r²SCAN run on Fe₀.₄₇Co₀.₃B₀.₂₃ metallic glass (remark: a learned potential made the glass) finished: density ρ = 7.642 g/cm^3, mean coordination = 12.185, mean bond length = 2.433 Å, ΔE_form = -0.002 eV atom⁻¹
r²SCAN run on CsRbRe2O8 (space group R-3m) finished: conduction-band density-of-states effective mass = 10 m_e, conduction-band effective DOS at 300 K = 8.3e+20 cm⁻³, ΔE to next CB = 0.00 eV, hole effective mass m_h* = 6.3 m_e, m_h* (DOS) = 12 m_e, N_v at 300 K = 1e+21 cm⁻³
r²SCAN+rVV10 shifted to the HSE06 gap run on In₄Mn₄Se₅S₅ (space group Cm) finished: calculated absorption onset energy minus bandgap = 1.08 eV, direct absorption onset at α = 10 μm⁻¹ = 2.87 eV, direct-transition absorption coefficient α(589 nm) = 0.51 per μm, η_max of an ideal 0.5 μm thick solar cell (direct transitions only) = 11.9 %
r²SCAN+rVV10 run on NpCdTl₂S₄ (space group P2/m) finished: electron effective mass m* = 6.80 m_e
r²SCAN run on BaNiSi3 (space group Cmcm) finished: reflectivity at 450 nm = 51 %, reflectivity at 550 nm = 49 %, reflectivity at 633 nm = 54 %, reflectivity at 650 nm = 54 %
r²SCAN run on Hf2RhAs (space group P21/m) finished: Drude plasma frequency = 3.55 eV, root-mean-square Fermi velocity = 3.85 ×10⁵ m/s, resistivity–mean free path product (ρλ) = 16.8 ×10⁻¹⁶ Ω m², lowest plasma frequency ω_p = 3.05 eV, ħω_p (max) = 4.11 eV, ρλ product along the best axis = 14.2 ×10⁻¹⁶ Ω m²
r²SCAN+rVV10 run on C14H18Cl2N2O2 (space group P-1) finished: hole eff. mass (12° from [111]) = 2.7 m_e, hole eff. mass (18° from [11̄0]) = 4.3 m_e, hole eff. mass (30° from [111̄]) = 7.0 m_e
r²SCAN run on SrLaY3Ge3O13 (space group P63) finished: density ρ = 5.37 g/cm^3, ΔE vs. competing phases = 27 meV atom⁻¹, cohesive energy E_c = 6.17 eV atom⁻¹
rev-vdW-DF2 run on CdGe₂ZnO₄ (space group Imm2) finished: E_form = -1.1 eV atom⁻¹
r²SCAN+rVV10 run on Pm3̄m Ti₃AlC(100) deposited on Pnma SrCaSi(001) (remark: this method failed a lab check: work of separation) finished: interfacial work of separation = 1.73 J/m^2
rVV10 run on AsNbO₄ (space group P1̄), Ni on the As site, 1 of 6 replaced finished: calculated E_LUMO − E_HOMO = 0.183 eV
r²SCAN run on potassium tetracyanocuprate(I) (space group R3c) finished: Kurtz–Perry effective second-harmonic generation coefficient d_KP = 1.20 pm/V, largest second-harmonic generation d coefficient for all-parallel polarisations = 1.45 pm/V, Miller coefficient = 0.364 pm/V